First-principles data

DFT (r2SCAN) gives Ti₂MoCu in Fm3̄m a wavenumber of the lowest-lying optical phonon at the Brillouin zone centre (negative if imaginary) of 185.3 cm-1, a mean coefficient of linear thermal expansion at T = 300 K of 8.222 ppm/°C, a mode-averaged Grüneisen parameter at T = 300 K of 1.546, an isobaric heat capacity Cp at T = 300 K of 95.88 J/(mol K) and an entropy at 298.15 K of 118.92 J/(mol K). PBEsol+DMFT gives Nb₈Mn in I4/mmm a γ of 30.645 mJ/(mol K²). PBEsol+DMFT predicts that Ta₄Ni₃ in P6/mmm has a γ of 16.548 mJ/(mol K²). r2SCAN+rVV10 predicts that a-Ge₃₁Te₅₀Se₁₉ (at.%) (remark: a learned potential made the glass) has a vibrational entropy S_vib at 300 K of 5.45 k_B per atom and a zero-point vibrational energy (ZPVE) of 22.4 meV/atom. DFT (r2SCAN) gives Hf₂AlN in R3̄m an energy above the convex hull of 104 meV/atom, a cohesive energy (E_coh) of 6.38 eV per atom, a density of states at the Fermi level of 0.33 per eV per atom, a band-structure Sommerfeld coefficient γ_band of 3.08 mJ/(mol K²), a density ρ of 10.53 g/cm3 and a ΔHf (incl. SOC) of -1.103 eV per atom. DFT (r2SCAN) gives Ti₆Fe₅Zn in Immm an energy above the convex hull of 30 meV/atom, a cohesive energy (E_coh) of 4.61 eV per atom, a density of states at the Fermi level of 0.62 per eV per atom, a band-structure Sommerfeld coefficient γ_band of 17.5 mJ/(mol K²) and a density ρ of 6.37 g/cm3. PBEsol+DMFT predicts that Ti₄PtGa in I422 has a γ of 20.916 mJ/(mol K²). DFT (r2SCAN) gives Mn₃Pt₅ in Cmmm an energy above the convex hull of 0.0 meV/atom, a cohesive energy (E_coh) of 5.40 eV per atom, a density of states at the Fermi level of 0.43 per eV per atom, a band-structure Sommerfeld coefficient γ_band of 8.16 mJ/(mol K²), a density ρ of 15.94 g/cm3 and a ΔHf (incl. SOC) of -0.618 eV per atom.